Calculated properties

Formula  Space group  Functional  Result
C7H5P  Pc, #7  r2SCAN+rVV10  conventional cell volume 300.8 Å³; number of formula units Z 2
CoMnAs2O6  C2/c, #15  r2SCAN+U  unit-cell volume 498.0 Å³; number of formula units Z 4; volume per atom 12.45 Å³
Cu4Cd2Si2TeSe7  Cm  PBEsol  cell volume V 731.8 Å³; number of formula units Z 2
GeSiC  Cm, #8  GAM  cell volume V (Z = 4) 173.1 Å³; volume per atom 14.43 Å³
AlSb  P4/mmm, #123  PBEsol  volume of the unit cell 99.27 Å³; number of formula units Z 2
Sn2GeSi  Pmm2, #25  PBEsol  unit cell volume 110.5 Å³; number of formula units Z 1
NaPtIr2O6  Cmmm  PBEsol  unit cell volume (20 atoms) 229.4 Å³
Ra2Mg(BO3)2  R-3m  r2SCAN  unit cell volume (hexagonal axes, 33 atoms) 436.3 Å³
hcp Ir  -  r2SCAN  conventional cell volume (2 atoms) 28.72 Å³
TaW2N3  P-62c, #190  SevenNet-0 (machine-learned potential)  unit cell volume (12 atoms) 128.6 Å³
Zr3GeO8  Pmmm, #47  r2SCAN  conventional cell volume 145.1 Å³; number of atoms in the cell 12; volume per atom 12.09 Å³
Ca3Ag9Al2  Immm, #71  r2SCAN  unit cell volume 588.3 Å³; number of atoms in the cell 28